Simulation summary

* hexagonal Ti3Mn3GeSi2 [P-6]: DFT-r2SCAN volume per atom 14.6 Å³ per atom
* monoclinic AgB4O6F [C2], conduction-band electrons: HSE06+SOC peak τ-scaled power factor σS²/τ at 300 K 3.4 ×10¹⁰ W/(m K² s), peak τ-scaled power factor σS²/τ at 600 K 9.4 ×10¹⁰ W/(m K² s), peak τ-scaled power factor σS²/τ at 900 K 17 ×10¹⁰ W/(m K² s)